DFT results

Within PBEsol, Na2TiMoO6 in R3 is found to have a unit-cell volume (hexagonal axes) of 337.3 Å³, a number of formula units Z of 3 and a volume per atom of 11.24 Å³.
RhCo in No. 187 was studied in PBEsol, where its volume of the conventional unit cell equals 24.55 Å³ and its number of atoms in the cell equals 2.
Ag$_{2}$ZrTe$_{3}$ in No. 12 was studied in r2SCAN, where its unit cell volume (Z = 4) equals 686.9 Å³ and its volume per atom equals 28.62 Å³.
Within PBEsol, CoVS3 in P21/m is found to have a cell volume of 143.1 Å³ and a number of atoms in the cell of 10.